Simulation summary

zincblende GeC by GFN1-xTB (tight binding) -> unit cell volume 99.36 Å³, number of formula units Z 4, volume per atom 12.42 Å³
rhombohedral PbCoF₆ in R3̄ by PBEsol -> unit cell volume (hexagonal axes) 334.8 Å³, number of formula units Z 3
tetragonal SrCoSi in P4/nmm by LDA -> unit cell volume (6 atoms) 127.0 Å³
InAl2B in C2/m by PBEsol -> unit cell volume (8 atoms) 137.4 Å³, volume per atom 17.17 Å³
cubic GaP by vdW-DF3-opt2 -> unit cell volume (Z = 4) 164.2 Å³
tetragonal CoAgAl₂ in P4/mmm by MACE-MPA-0 (machine-learned potential) -> unit cell volume 55.21 Å³, number of atoms in the cell 4
trigonal ZnHgSSe in P3m1 by MS-B86bl -> unit cell volume 99.29 Å³, number of formula units Z 1
LaBiZnO4 in P21/c by r2SCAN+rVV10 -> unit cell volume (28 atoms) 408.0 Å³, volume per atom 14.57 Å³
orthorhombic KN₂(NH₂) in Cmme by r²SCAN -> unit cell volume (24 atoms) 428.6 Å³
HfTiMoZn in P4mm by r²SCAN -> unit cell volume (Z = 1) 67.87 Å³, volume per atom 16.97 Å³
orthorhombic Ru₂TaVO₈ in Imm2 by MACE-MPA-0 (machine-learned potential) -> unit cell volume 266.8 Å³, number of atoms in the cell 24
CoCu in Pm-3m by EAM (force field) -> unit cell volume (Z = 1) 23.36 Å³
cubic Tl₃VSe₄ in I4̄3m by r²SCAN -> unit cell volume (16 atoms) 478.9 Å³, volume per atom 29.93 Å³
orthorhombic Sr₄BiMoH₄ in Cmmm by PBEsol -> unit cell volume (20 atoms) 445.6 Å³
CuIn4 in I4/mmm by PBEsol -> unit cell volume 221.9 Å³, number of formula units Z 2, volume per atom 22.19 Å³
hexagonal Ni₃In₂ in P6₃/mmc by r²SCAN -> unit cell volume (Z = 4) 301.7 Å³